[PBEsol] ScPdIn [Cmcm]: orientation-averaged ρλ product = 13.22 10⁻¹⁶ Ω m², ρ0λ within the basal plane = 17.98 10⁻¹⁶ Ω m², ρ0λ along c = 8.644 10⁻¹⁶ Ω m², νH = 0.371, longitudinal acoustic velocity (polycrystalline average) = 4.311 km/s, transverse acoustic velocity vT in polycrystalline form = 1.953 km/s
[r²SCAN] CuCo2S4 [Fd-3m], (111) surface, ending in Co over Cu: workfunction = 4.11 eV
[r²SCAN] U-Pd-Ga compound UPd2Ga [Pnma, #62]: electric field gradient Vzz at Pd = -7.78 ×10²¹ V/m², η of the EFG at Pd = 0.60, abs(CQ) for Pd = 124 MHz, highest Pd NQR frequency = 35.1 MHz, electric field gradient Vzz at Ga = 4.97 ×10²¹ V/m², η of the EFG at Ga = 0.21
[r2SCAN+rVV10] Y2TeSeS [C2/m, #12]: VB1–VB2 splitting = 0.16 eV
[r²SCAN] Ag2AlBO4 [I-4, #82]: in-plane (ab) hole effective mass = 4.4 m_e, c-axis hole effective mass = 12 m_e
[r²SCAN] HfTi2AlN (hafnium titanium aluminum nitride) [Cmcm, #63]: interband imaginary permittivity ε″ at 0.5 eV = 33, interband imaginary permittivity ε″ at 0.75 eV = 29, interband imaginary permittivity ε″ at 1 eV = 21, interband imaginary permittivity ε″ at 1.25 eV = 19, interband imaginary permittivity ε″ at 1.5 eV = 19, interband imaginary permittivity ε″ at 2 eV = 18
[r²SCAN] Ta2.625Ru0.375N5 [Cmcm, #63], random-alloy phase: mean atomic volume = 12.7 Å³ per atom
[r2SCAN+U] GdPuO4 (gadolinium plutonium oxide) [I41/amd, #141]: mean Bader basin volume V_Bader of Gd = 13.6 Å³, mean Bader basin volume V_Bader of Pu = 14.2 Å³, mean Bader basin volume V_Bader of O = 12.3 Å³